Ba13Sn8Si6As22 (I-42m), P on Si's site, site 4d at 0 0.5 0.25, in the growth that favours it most
functional: r2SCAN+rVV10 with HSE06 band edges
remark: further charges may be stable
formation energy (EF = Eg/2): 0.79 eV